Calculated properties

Within r2SCAN+rVV10, NaCrGe₂O₆ (space group C2/c, No. 15) is found to have a D_calc of 4.67 g cm⁻³, an E_compound − E_competing phases of -1 meV per atom and an E_coh per atom of 5.09 eV atom⁻¹.
Within r2SCAN+rVV10, potassium palladium sulfide (K₂Pd₃S₄) (space group Fddd, No. 70) is found to have a D_calc of 4.27 g cm⁻³, an E_compound − E_competing phases of -14 meV per atom and an E_coh per atom of 3.88 eV atom⁻¹.
Within PBE, titanium tin boride (Ti₂SnB₂) (space group P-6m2, No. 187) is found to have a D_calc of 6.06 g cm⁻³, an E_compound − E_competing phases of -5 meV per atom, an E_coh per atom of 6.03 eV atom⁻¹ and an electronic DOS g(E_F) of 0.31 per eV per atom.
Within r2SCAN+rVV10, TiBF (space group Cmcm) is found to have a D_calc of 3.97 g cm⁻³, an E_compound − E_competing phases of 287 meV per atom, an E_coh per atom of 5.96 eV atom⁻¹ and an electronic DOS g(E_F) of 0.16 per eV per atom.
rubidium manganese sulfide (Rb₂Mn₇S₈) (space group C222, No. 21) was studied in PBE, where its D_calc equals 3.44 g cm⁻³, its E_compound − E_competing phases equals 12 meV per atom and its E_coh per atom equals 3.93 eV atom⁻¹.
When Ca5Ge3 (I4/mcm) is measured, the density is 3.16 g/cm³ (Cr5B3 type, single crystal, X-ray density). Ca5Ge3 (space group I4/mcm) was studied in r2SCAN, where its D_calc equals 3.17 g cm⁻³, its E_compound − E_competing phases equals 1 meV per atom, its E_coh per atom equals 3.49 eV atom⁻¹ and its electronic DOS g(E_F) equals 0.21 per eV per atom.
Within r2SCAN, RbSeO₂F (space group P3₁, No. 144) (non-spin-polarized) is found to have a D_calc of 3.96 g cm⁻³ and an E_coh per atom of 3.63 eV atom⁻¹.
cesium cobalt palladium fluoride (Cs₂CoPdF₆) (space group I4/mmm, No. 139) was studied in r2SCAN+rVV10, where its D_calc equals 5.84 g cm⁻³ and its E_coh per atom equals 4.02 eV atom⁻¹.
CsAu3S2 (space group P-3m1) was studied in r2SCAN+rVV10, where its D_calc equals 7.84 g cm⁻³, its E_compound − E_competing phases equals -30 meV per atom and its E_coh per atom equals 3.58 eV atom⁻¹.
Ca₂Zn₂SiN₄ (space group C2/m, No. 12) was studied in r2SCAN, where its D_calc equals 4.34 g cm⁻³, its E_compound − E_competing phases equals 188 meV per atom and its E_coh per atom equals 4.19 eV atom⁻¹.
Experimentally, SrCrO4 (monoclinic, P21/c) has a density of 3.895 g/cm³ (288 K). scheelite-type strontium chromate was studied in r2SCAN, where its D_calc equals 4.08 g cm⁻³, its E_compound − E_competing phases equals 14 meV per atom and its E_coh per atom equals 5.31 eV atom⁻¹.
Within r2SCAN, the Ca-Gd-Mg compound CaGdMg₆ (space group Fm-3m, No. 225) is found to have a D_calc of 2.71 g cm⁻³, an E_coh per atom of 2.10 eV atom⁻¹ and an electronic DOS g(E_F) of 0.408 per eV per atom.
Within r2SCAN+U+rVV10, potassium manganese bromide (K₃MnBr₅) (space group P6₃/mcm, No. 193) is found to have a D_calc of 3.54 g cm⁻³ and an E_compound − E_competing phases of 57 meV per atom.
Fe3Si2O6(OH)3 (space group P31m) was studied in r2SCAN, where its D_calc equals 3.44 g cm⁻³, its E_compound − E_competing phases equals 47 meV per atom, its E_coh per atom equals 5.17 eV atom⁻¹ and its electronic DOS g(E_F) equals 0.36 per eV per atom.
Within r2SCAN, YMg2NbO6 (space group R3) is found to have a D_calc of 4.67 g cm⁻³, an E_compound − E_competing phases of 79 meV per atom and an E_coh per atom of 6.29 eV atom⁻¹.
rubidium sodium cadmium selenide (RbNaCdSe₂) (space group P3m1, No. 156) was studied in r2SCAN+rVV10, where its D_calc equals 4.29 g cm⁻³, its E_compound − E_competing phases equals 22 meV per atom and its E_coh per atom equals 2.85 eV atom⁻¹.